Calculated properties

cubic Re2Ni2Cu3O12 (space group Pn-3, cubic) by r²SCAN+U → compression modulus 181 GPa
alpha-MoO3 (space group Pnma) by r2SCAN → compression modulus 42 GPa
triclinic Ge4SeS3 (space group P-1, triclinic) by r²SCAN+rVV10 → compression modulus 30 GPa
hexagonal Al9Co2Ba (space group P6/mmm, hexagonal) by r2SCAN → compression modulus 89 GPa
HfTaNi2Ge4 (space group P4mm) by PET-OMat-S (machine-learned potential) → compression modulus 144 GPa
tetragonal SnSi4 (space group I41/a, tetragonal) by r²SCAN+rVV10 → compression modulus 84 GPa
cubic GaPdNb6 (space group Pm-3, cubic) by r2SCAN → compression modulus 184 GPa
trigonal In2Mg3Sc4 (space group P-3m1, trigonal) by r2SCAN → compression modulus 60 GPa
cubic Ga2Co21B6 (space group Fm-3m, cubic) by r2SCAN → compression modulus 238 GPa
tetragonal Au4ZrSc5 (space group P4/mmm, tetragonal) by r2SCAN → compression modulus 100 GPa
La2NiMnO6 (space group P21/c) by r²SCAN+U → compression modulus 167 GPa
monoclinic Ga2Cu2PtNi2 (space group C2/m, monoclinic) by r2SCAN → compression modulus 178 GPa
tetragonal Cd2Al2Ba (space group I4/mmm, tetragonal) by HSE06 → compression modulus 43 GPa
orthorhombic ZnPdNb (space group Cmcm, orthorhombic) by r2SCAN → compression modulus 163 GPa
CsPr(SO4)2 (space group Pnna) by r2SCAN → compression modulus 31 GPa
galenobismutite (Bi2PbS4) by MS2, Reuss's bound, as under hydrostatic pressure → compression modulus 16 GPa; vs measured: bulk modulus = 51 GPa (galenobismutite, single crystal, third-order Birch-Murnaghan fit to 20.9 GPa, X-ray diffraction under pressure)
α-trizinc diphosphide by r2SCAN → compression modulus 74 GPa
monoclinic Nb3PrO9 (space group P21/c, monoclinic) by r2SCAN → compression modulus 131 GPa
tetragonal Nb2SrRbO6 (space group P4/mmm, tetragonal) by r2SCAN → compression modulus 193 GPa
orthorhombic dicobalt silicide (space group Pnma, orthorhombic) by r2SCAN → compression modulus 235 GPa
rhombohedral SnBi2S4 (space group R-3m, rhombohedral) by r²SCAN+rVV10 → compression modulus 39 GPa
orthorhombic AuLaCaTe3 (space group Cmcm, orthorhombic) by r²SCAN+rVV10 → compression modulus 42 GPa
orthorhombic V2NbGe6 (space group C222, orthorhombic) by r2SCAN → compression modulus 146 GPa
half-Heusler CuMgSb by PBEsol → compression modulus 75 GPa
tetragonal Ag2BeGeS4 (space group I-42m, tetragonal), keeping the BeAg2SnS4 lattice by PBEsol → compression modulus 55 GPa
monoclinic GaInCu2Te2Se2 (space group C2, monoclinic) by r²SCAN+rVV10 → compression modulus 60 GPa
trigonal PtLaSbO6 (space group P312, trigonal) by r2SCAN → compression modulus 150 GPa
tetragonal Cu2Pd9Ti (space group P4/mmm, tetragonal) by r2SCAN → compression modulus 181 GPa
Mg2Ta2Sc (space group I4/mmm) by r2SCAN → compression modulus 82 GPa
Sr2IrAgN (space group P4/mmm) by r2SCAN → compression modulus 75 GPa
orthorhombic AlMgAsO (space group Pca21, orthorhombic) by MACE-MPA-0 (machine-learned potential) → compression modulus 74 GPa
hexagonal PdYP (space group P63/mmc, hexagonal) by r2SCAN → compression modulus 123 GPa